DFT results

Formula & Symmetry & Method & Result \\
\hline
Br5In2PbRb & Cmc21, no. 36 & r2SCAN+rVV10 & field gradient Vzz (Rb) 5.95 ×10²¹ V/m²; field gradient's asymmetry (Rb) 0.82; quadrupole coupling size (Rb) 19.2 MHz; highest NQR line (Rb) 10.6 MHz; field gradient Vzz (Pb) 2.53 ×10²¹ V/m²; field gradient's asymmetry (Pb) 0.39 \\
BaGaLa & P4/nmm, no. 129 & r2SCAN+rVV10 & field gradient Vzz (Ga) -3.55 ×10²¹ V/m²; quadrupole coupling size (Ga) 14.7 MHz; highest NQR line (Ga) 7.33 MHz \\
GaYZn2 & P63/mmc, no. 194 & r2SCAN & field gradient Vzz (Y) 1.41 ×10²¹ V/m²; field gradient's asymmetry (Y) 0.00; field gradient Vzz (Zn) 0.69 ×10²¹ V/m²; field gradient's asymmetry (Zn) 0.00; quadrupole coupling size (Zn) 2.04 MHz; highest NQR line (Zn) 0.611 MHz \\
PdSb2Ti6 & P-62m, no. 189 & r2SCAN & field gradient Vzz (Pd) 15.3 ×10²¹ V/m²; field gradient's asymmetry (Pd) 0.00; quadrupole coupling size (Pd) 245 MHz; highest NQR line (Pd) 73.4 MHz; field gradient Vzz (Sb) 6.55 ×10²¹ V/m²; field gradient's asymmetry (Sb) 0.00 \\
CeCl6KRb2 & P21/c, no. 14 & r2SCAN+U & field gradient Vzz (Rb) -1.78 ×10²¹ V/m²; field gradient's asymmetry (Rb) 0.91; quadrupole coupling size (Rb) 5.76 MHz; highest NQR line (Rb) 3.25 MHz; field gradient Vzz (K) -0.37 ×10²¹ V/m²; field gradient's asymmetry (K) 0.92 \\
Cu3GaZr4 & Pmm2, no. 25 & r2SCAN & field gradient Vzz (Ga) 7.62 ×10²¹ V/m²; field gradient's asymmetry (Ga) 0.05; quadrupole coupling size (Ga) 31.5 MHz; highest NQR line (Ga) 15.8 MHz \\
NNbSnTi2 & Cmcm, no. 63 & r2SCAN & field gradient Vzz (Ti) 2.33 ×10²¹ V/m²; field gradient's asymmetry (Ti) 0.02; quadrupole coupling size (Ti) 13.9 MHz; highest NQR line (Ti) 2.98 MHz; field gradient Vzz (Nb) 13.5 ×10²¹ V/m²; field gradient's asymmetry (Nb) 0.29 \\
AlZn11Zr & C2/m, no. 12 & r2SCAN & field gradient Vzz (Zr) -0.78 ×10²¹ V/m²; field gradient's asymmetry (Zr) 0.49; quadrupole coupling size (Zr) 3.33 MHz; highest NQR line (Zr) 0.958 MHz; field gradient Vzz (Al) -0.54 ×10²¹ V/m²; field gradient's asymmetry (Al) 0.11 \\
Ca2N2NiRh & Pmmm, no. 47 & r2SCAN & field gradient Vzz (Ca) 1.99 ×10²¹ V/m²; field gradient's asymmetry (Ca) 0.59; quadrupole coupling size (Ca) 1.96 MHz; highest NQR line (Ca) 0.406 MHz; field gradient Vzz (Ni) -2.37 ×10²¹ V/m²; field gradient's asymmetry (Ni) 0.28 \\
Cs3O8Se2Tl & P-3m1, no. 164 & r2SCAN & field gradient Vzz (Tl) 0.45 ×10²¹ V/m²; field gradient's asymmetry (Tl) 0.00; field gradient Vzz (Se) -2.50 ×10²¹ V/m²; field gradient's asymmetry (Se) 0.00 \\
CsMgInCl6 & P312 & r2SCAN+rVV10 & field gradient Vzz (Cl) 9.54 ×10²¹ V/m²; field gradient's asymmetry (Cl) 0.80; quadrupole coupling size (Cl) 18.9 MHz; highest NQR line (Cl) 10.4 MHz \\
La12SnZn5 & Immm, no. 71 & r2SCAN & field gradient Vzz (Sn) -9.33 ×10²¹ V/m²; field gradient's asymmetry (Sn) 0.03 \\
Ca9B2C4Cl8 & Cmcm & r2SCAN & field gradient Vzz (B) -3.29 ×10²¹ V/m²; field gradient's asymmetry (B) 0.07; quadrupole coupling size (B) 3.23 MHz; highest NQR line (B) 1.62 MHz; field gradient Vzz (C) -2.28 ×10²¹ V/m²; field gradient's asymmetry (C) 0.15 \\
Ca2MgO6Po & P21/c, no. 14 & r2SCAN & field gradient Vzz (Ca) -2.59 ×10²¹ V/m²; field gradient's asymmetry (Ca) 0.37; quadrupole coupling size (Ca) 2.56 MHz; highest NQR line (Ca) 0.540 MHz; field gradient Vzz (Mg) -0.25 ×10²¹ V/m²; field gradient's asymmetry (Mg) 0.35 \\
LiO8PbRu2 & C2/m, no. 12 & r2SCAN & field gradient Vzz (Li) -0.06 ×10²¹ V/m²; field gradient's asymmetry (Li) 0.46; quadrupole coupling size (Li) 0.059 MHz; highest NQR line (Li) 0.031 MHz; field gradient Vzz (Pb) -13.2 ×10²¹ V/m²; field gradient's asymmetry (Pb) 0.30 \\
C6H7ClINO4 & P-1, no. 2 & r2SCAN+rVV10 & field gradient Vzz (N) 1.80 ×10²¹ V/m²; field gradient's asymmetry (N) 0.30; quadrupole coupling size (N) 0.890 MHz; highest NQR line (N) 0.734 MHz; field gradient Vzz (I) 110 ×10²¹ V/m²; field gradient's asymmetry (I) 0.08 \\
AgCa5Pt4 & P4/mmm, no. 123 & r2SCAN & field gradient Vzz (Ag) 1.56 ×10²¹ V/m²; field gradient's asymmetry (Ag) 0.00 \\
Ba2SnO2Se2 & I4/mmm & r2SCAN & field gradient Vzz (O) 11.1 ×10²¹ V/m²; field gradient's asymmetry (O) 0.18; quadrupole coupling size (O) 6.88 MHz; highest NQR line (O) 2.05 MHz; field gradient Vzz (Se) 32.3 ×10²¹ V/m²; field gradient's asymmetry (Se) 0.00 \\
Fe2Si3 & P-3m1, no. 164 & r2SCAN & field gradient Vzz (Fe) 0.73 ×10²¹ V/m²; field gradient's asymmetry (Fe) 0.00 \\
C2H9N2O5PTi & P21/c, no. 14 & r2SCAN+U+rVV10 & field gradient Vzz (Ti) -8.51 ×10²¹ V/m²; field gradient's asymmetry (Ti) 0.37; quadrupole coupling size (Ti) 50.8 MHz; highest NQR line (Ti) 10.7 MHz; field gradient Vzz (P) -1.24 ×10²¹ V/m²; field gradient's asymmetry (P) 0.17 \\
CrIr2Rh5 & I4/mmm, no. 139 & r2SCAN & field gradient Vzz (Cr) -0.05 ×10²¹ V/m²; field gradient's asymmetry (Cr) 0.00 \\
Chevrel-phase YMo6S8 & R-3 & r2SCAN & field gradient Vzz (Y) -10.7 ×10²¹ V/m²; field gradient's asymmetry (Y) 0.00; field gradient Vzz (Mo) 3.64 ×10²¹ V/m²; field gradient's asymmetry (Mo) 0.78; quadrupole coupling size (Mo) 1.94 MHz; highest NQR line (Mo) 0.531 MHz \\
Ag2AsRb4Sb & Amm2, no. 38 & r2SCAN+rVV10 & field gradient Vzz (As) -6.19 ×10²¹ V/m²; field gradient's asymmetry (As) 0.93; quadrupole coupling size (As) 46.6 MHz; highest NQR line (As) 26.5 MHz \\
AlF6InNa2 & R3, no. 146 & r2SCAN & field gradient Vzz (In) 2.94 ×10²¹ V/m²; field gradient's asymmetry (In) 0.00; quadrupole coupling size (In) 54.8 MHz; highest NQR line (In) 9.13 MHz; field gradient Vzz (Al) 0.25 ×10²¹ V/m²; field gradient's asymmetry (Al) 0.00 \\
N2S2Te & C2/m, no. 12 & r2SCAN+rVV10 & field gradient Vzz (S) -0.75 ×10²¹ V/m²; field gradient's asymmetry (S) 0.03; quadrupole coupling size (S) 1.26 MHz; highest NQR line (S) 0.631 MHz \\
Cu3GeS2Se2 & Fmm2, no. 42 & r2SCAN & field gradient Vzz (S) 12.2 ×10²¹ V/m²; field gradient's asymmetry (S) 0.04; quadrupole coupling size (S) 20.4 MHz; highest NQR line (S) 10.2 MHz \\
AlMoZn2 & P4/mmm, no. 123 & r2SCAN & field gradient Vzz (Mo) -2.98 ×10²¹ V/m²; field gradient's asymmetry (Mo) 0.00; quadrupole coupling size (Mo) 1.58 MHz; highest NQR line (Mo) 0.475 MHz; field gradient Vzz (Zn) 5.36 ×10²¹ V/m²; field gradient's asymmetry (Zn) 0.03 \\
Ba2PdRhSr6 & Fm-3m, no. 225 & r2SCAN & field gradient Vzz (Pd) 0.00 ×10²¹ V/m² \\
Mg(H2PO2)2·6H2O & P42/nmc, no. 137 & r2SCAN+rVV10 & field gradient Vzz (Mg) -0.33 ×10²¹ V/m²; field gradient's asymmetry (Mg) 0.00; quadrupole coupling size (Mg) 1.60 MHz; highest NQR line (Mg) 0.481 MHz; field gradient Vzz (P) -1.71 ×10²¹ V/m²; field gradient's asymmetry (P) 0.56 \\
AlIn3Y3 & C2/m, no. 12 & r2SCAN & field gradient Vzz (Al) 1.03 ×10²¹ V/m²; field gradient's asymmetry (Al) 0.10; quadrupole coupling size (Al) 3.64 MHz; highest NQR line (Al) 1.09 MHz \\
InRh5S8 & F-43m & r2SCAN & field gradient Vzz (In) 1.56 ×10²¹ V/m²; field gradient's asymmetry (In) 0.47; quadrupole coupling size (In) 29.1 MHz; highest NQR line (In) 4.76 MHz \\
Cu6GaY12 & Im-3, no. 204 & r2SCAN & field gradient Vzz (Y) -3.79 ×10²¹ V/m²; field gradient's asymmetry (Y) 0.18; field gradient Vzz (Cu) 7.25 ×10²¹ V/m²; field gradient's asymmetry (Cu) 0.87; quadrupole coupling size (Cu) 38.6 MHz; highest NQR line (Cu) 21.6 MHz \\